Calculated properties

Task: estimate the r2SCAN+rVV10 result for francium lithium chloride (FrLiCl<sub>2</sub>) (No. 119).
Answer: cell volume V (Z = 2) 224.7 Å³